First-principles data

Formula & Symmetry & Method & Result \\
\hline
V₄CuCaO₁₂ & P1̄ & PET-OMat-S (machine-learned potential) & unit cell volume (Z = 1) 254.5 Å³ \\
AgYSSe & R3̄m & PET-MAD-S 1.6 (machine-learned potential) & unit cell volume (hexagonal axes, Z = 6) 563.0 Å³ \\
Ni₄Co & I4/m & PET-OMat-S (machine-learned potential) & unit cell volume (10 atoms) 107.7 Å³ \\
RuNb₃N₄ & P3m1 & DFT-PBEsol & unit cell volume (Z = 1) 83.91 Å³; volume per atom 10.49 Å³ \\